Computed values

formula & symmetry & system & theory & result \\
\hline
tetragonal SrPt₂Al₂ & I4/mmm & - & DFT-r2SCAN & unscreened Drude plasma energy 5.85 eV; minimum unscreened plasma energy over polarizations 4.25 eV; lowest plasmon energy 13.87 eV; −ε′/ε″ (633 nm) 1.1; solar absorptance αs (opaque) 30 %; luminous transmittance of a 10 nm thick film 35 % \\
tetragonal La₂YO₃TeI & P4/nmm & Hᵢ & r2SCAN+rVV10, against HSE06's band edges & EC − ED 1.61 eV; acceptor level above the VBM 1.29 eV; trap depth of the deepest defect level, relative to the nearest band edge 1.29 eV; formation energy of interstitial H⁺ with the Fermi level at the valence band maximum 0.53 eV \\
monoclinic Y₂RhGe & P2₁/m & - & DFT-r2SCAN & R(450 nm) 42 %; R(550 nm) 51 %; R(633 nm) 53 %; R(650 nm) 53 % \\
monoclinic HfSi₄C₄Sn & Cm & (001)-plane biaxial strain: -1.5% & PET-MAD-S 1.6 (machine-learned potential) & E_strained − E_unstrained 6.209 meV per atom; mean in-plane stress (negative in compression) -4.870 GPa \\
tetragonal Mg₂HgCdS₄ & I4̄2m & V_Mg×, magnesium chemical potential at its upper limit & DFT-r2SCAN & energy of formation 5.8 eV \\
Lu3TaO7 & P-1 & holes & HSE06 + SOC & thermopower S with 1e+18 carriers/cm³ at 900 K 795 μV/K; thermopower S with 1e+19 carriers/cm³ at 900 K 596 μV/K; thermopower S with 1e+20 carriers/cm³ at 900 K 399 μV/K; thermopower S with 1e+21 carriers/cm³ at 900 K 205 μV/K \\
CaBe2Ge2-type SmNi₂As₂ & - & - & DFT-r2SCAN & relative increase in electrical resistivity with temperature at 300 K 0.35 % per K; resistivity ρ at T = 77 K 5.7 uOhm cm; lowest 8 nm nanowire resistivity among the three axes at 300 K 52 uOhm cm; current-weighted electron mean free path at 300 K 8.6 nm; Drude relaxation time at 300 K 11 fs; carrier thermal conductivity at 300 K according to the Wiedemann–Franz law 25 W/m·K \\
monoclinic BaLa₂F₈ & C2/m & - & DFT-r2SCAN & root mean square displacement (RMSD) of Ba along the crystallographic a axis at 298 K 0.119 Å; rms displacement of Ba along the b axis at 298 K 0.089 Å; root-mean-square displacement of barium along the c axis at 298 K 0.092 Å; root mean square displacement (RMSD) of La along the crystallographic a axis at 298 K 0.095 Å; rms displacement of La along the b axis at 298 K 0.077 Å; root-mean-square displacement of lanthanum along the c axis at 298 K 0.082 Å \\
hexagonal La₆PtBi₂ & P6̄2m & - & r2SCAN+rVV10 & saturation magnetic polarisation Js 0.040 T; DOS spin polarization at EF -17 % \\
tetragonal Y₄ScPd₅ & P4/mmm & - & DFT-r2SCAN & Y 4d PDOS at EF (states/eV/Y atom) 0.67; Sc 3d PDOS at EF (states/eV/Sc atom) 0.77; Pd 4d PDOS at EF (states/eV/Pd atom) 0.18 \\
Li3Ni3IO8 & R-3m & - & r2SCAN+U shifted to the HSE06 gap & index of refraction at 589 nm for light polarized perpendicular to the c-axis 1.96; refractive index for 589 nm light polarised parallel to the c-axis 1.86 \\
Zr₀.₂₅Y₀.₇₅B₁₂ & Fm3̄m & configurationally random alloy & DFT-r2SCAN & mixing enthalpy -2.9 meV per atom; ΔH_mix/[x(1 − x)] -0.201 eV per shared site; density 3.50 g cm⁻³; V/V_Vegard − 1 0.0 % \\